Computed values

With DFT-LDA, we obtain for Bi2STeI2 [P3m1] a computed VBM–CBM gap of 1.04 eV.
Calculations on Ti3NiRh2Ga3 [P-62m] with r2SCAN meta-GGA yield a bulk modulus of 174 GPa.
Calculations on the indium chromium fluoride InCrF6 [R-3, #148] (temperature: 600 K) with r2SCAN+U yield a median free path ℓ of the phonons that carry heat of 12 nm, a median group velocity of heat-carrying phonons of 3.0 km/s and a median phonon lifetime (heat-carrying modes) of 3.9 ps.
Calculations on a sulfur substitutional on tellurium (S_{Te}) in Ga4TeSe3 [Pmn21, #31] (1-in-4 replacement) with HSE06+D3(BJ) yield a computed widest DOS gap near the Fermi level EF of 1.669 eV and a computed occupied-unoccupied gap of 1.669 eV.
Calculations on the Hf-Fe-Al compound HfFe4Al8 [I4/mmm, #139] with r2SCAN meta-GGA yield a site magnetic moment (max.) of 1.84 Bohr magnetons, a magnetization of 0.398 T, a magnitude of the spin polarisation of the Fermi-level density of states of 16 % and an energy gain of the FM state over the most stable alternative spin configuration of 9 meV per magnetic atom.
With DFT-LDA, we obtain for the silver scandium aluminum oxide Ag2ScAlO4 [P2/c, #13] (superlattice period 2 + 2) an orientationally averaged effective hole mass (harmonic average) of 1.705 m₀.
Calculations on the Ti-Pt-Cd compound TiPt2Cd [P4/mmm, #123] with r2SCAN meta-GGA yield a shear elastic modulus of 65 GPa and an elastic modulus of 174 GPa.
Calculations on a nitrogen substitutional on oxygen (N_{O}) in barium tin oxide Ba4Sn3O10 [I4/mmm, #139] (Wyckoff position 4c at (0, 0.5, 0)) with HSE06 hybrid DFT yield an ε(1+/0) − Ev of 1.20 eV, an Ec − ε(1+/0) of 1.93 eV, an ε(0/1-) − Ev of 2.21 eV and an Ec − ε(0/1-) of 0.91 eV.
Calculations on the yttrium lutetium bismuth oxide YLuBiO2 [I4mm, #107] with r2SCAN meta-GGA yield a cell volume per atom of 19.6 A^3/atom.
With r2SCAN meta-GGA, we obtain for the potassium lead oxide K2PbO3 [Cmc21, #36] a B/G of 2.35, a longitudinal speed of sound of 3.76 km/s, a shear wave velocity of 1.96 km/s, a mean sound speed of 2.19 km/s, a T_Debye of 247 K and a minimal lattice thermal conductivity (k_min) of 0.61 W/m·K.
With r2SCAN meta-GGA, we obtain for the cesium beryllium fluoride CsBe2F5 [P4132, #213] an elastic stiffness constant C11 of 34.4 GPa, an elastic stiffness constant C12 of 20.9 GPa and an elastic stiffness constant C44 of 14.0 GPa.
With DFT (PBEsol), we obtain for Lu2Al2GaN5 [R-3m] a frequency of the lowest Γ-point optical mode (negative values denote imaginary frequencies) of 58.51 cm-1, a mean high-frequency relative permittivity of 8.017, a polarization-averaged long-wavelength refractive index of 2.831 and a ne − no of -0.059.
Calculations on the calcium bismuth oxide CaBi2O6 [P42/mnm, #136] with HSE06 with spin–orbit coupling yield an intrinsic carrier concentration at 600 K of 3.7e+15 cm⁻³ and an intrinsic carrier concentration at 900 K of 1.8e+17 cm⁻³.
With r2SCAN+U, we obtain for delafossite AgNiO2 [R-3m, #166] (remark: has imaginary modes; may be too low, without LO-TO splitting) an ω_max of 611 cm-1.
Calculations on Tl3PuSb2Te6 [C2/m, #12] with r2SCAN+rVV10 yield a net magnetic moment μ of 0.00 μB per atom.
With r2SCAN meta-GGA, we obtain for the Pd-Zn-Al compound Pd2ZnAl [P4/mmm, #123] a shear elastic modulus of 42.6 GPa, an elastic modulus of 117 GPa, a lateral contraction ratio ν of 0.38, a D_calc of 9.01 g/cm^3, a modulus of hydrostatic compression of 163 GPa and a universal anisotropic index of 5.4.